Simulation summary

We ran r2SCAN on La6Co2Sn (C2/m) and found that its DOS at the Fermi level (SOC included) is 0.74 per eV per atom.

We ran r2SCAN on La2Mn3IrSi4 (P-4m2) and found that its DOS at the Fermi level (SOC included) is 0.40 per eV per atom and its SOC-corrected cohesive energy is 4.99 eV per atom.

We ran r2SCAN on IrSi (P21/c) and found that its DOS at the Fermi level (SOC included) is 0.08 per eV per atom and its SOC-corrected cohesive energy is 6.16 eV per atom.

We ran r2SCAN on HfTa4Fe5 (P4/mmm) and found that its DOS at the Fermi level (SOC included) is 0.58 per eV per atom and its SOC-corrected cohesive energy is 5.99 eV per atom.